* IrGaSn (F-43m, no. 216): PBEsol net moment 0.00 μB/formula unit
* Ba6Hf5TiO18 (P-3m1, no. 164): r2SCAN magnetic moment per formula unit 0.00 μB
* Pd2BrCl3 (P1, no. 1): r2SCAN+rVV10 total spin moment per formula unit 0.00 μB
* Sc3ZrCo (C2/m, no. 12): r2SCAN total spin moment per formula unit 0.51 μB